DFT results

Task: estimate the MACE-MPA-0 (machine-learned potential) result for Hg substituting for In (site 2 of 3) in Pt3In2 (P63/mmc) (1 in 16).
Answer: substitution energy 1.06 eV

Task: estimate the DFT-r2SCAN result for Ga2 N5 Sc2 Y1 (No. 160) (on the lattice of YSc2In2N5).
Answer: mean distance to the nearest neighbour 2.300 Å and mean distance from the Ga site to its 6 nearest neighbours 2.278 Å

Task: estimate the DFT-r2SCAN result for Ga3 Ge2 La2 (No. 12).
Answer: resistivity times mean free path along worst axis 35.7 ×10⁻¹⁶ Ω m²

Q: What does DFT-r2SCAN give for As1 Y2 Zn1 (No. 38) (remark: metallic, and in good metals electrons carry most of the heat)?
A: The bulk over shear modulus is 1.52, the longitudinal sound speed is 5.04 km/s, the transverse sound speed is 2.99 km/s, the mean sound speed is 3.31 km/s, the Debye temperature is 347 K and the minimum lattice thermal conductivity is 0.76 W/(m K).